Computed values

According to RPBE, the (010) facet of Pd3Pb3Bi4 (Cmcm) (slab: large) has a H adsorption energy (RPBE) of 0.18 eV, an energy of adsorption of CO (GGA-RPBE) of -0.82 eV and a RPBE-calculated ΔE_ads(H) − ΔE_ads(CO) of 1.00 eV.

At the RPBE level, Ni2Ge (P6_3/mmc) shows a H adsorption energy (RPBE) of -0.09 eV, a S adsorption energy (RPBE) of -1.253 eV and a difference in energy of adsorption (H minus S) at the GGA-RPBE level of 1.16 eV.

According to RPBE, the (0001) facet of Ti3Cd2B4 (P-3m1) (slab: large) has a H adsorption energy (RPBE) of 0.36 eV.